Simulation summary

Task: estimate the HSE06 hybrid DFT result for rhombohedral SrPbHgWO6 in R3.
Answer: theoretical band gap Eg 2.83 eV

Q: What does an optimally tuned hybrid give for orthorhombic KPO2F2 in Pnma?
A: The theoretical band gap Eg is 10.40 eV.

Task: estimate the HSE06 hybrid DFT result for triclinic palladium chloride (PdCl2) in P-1.
Answer: theoretical band gap Eg 2.20 eV

Task: estimate the DFT-LDA result for tetragonal scandium indium nitride (Sc2InN3) in I4/mmm (biaxially strained by -0.75% in the (001) plane).
Answer: theoretical band gap Eg 0.39 eV

Q: What does DD-r2SCANH with spin-orbit coupling give for monoclinic SrSeO3 in P2_1/m?
A: The theoretical band gap Eg is 6.54 eV.

Q: What does r2SCAN meta-GGA give for monoclinic LiSbS2 in Cc?
A: The theoretical band gap Eg is 0.74 eV.

Q: What does HSE06 hybrid DFT give for trigonal Y2O2(CN2) in P-3m1?
A: The theoretical band gap Eg is 5.23 eV.

Task: estimate the HSE06 hybrid DFT result for hexagonal Li-Zr-Ir-Sn compound LiZrIrSn in P6_3mc.
Answer: theoretical band gap Eg 0.00 eV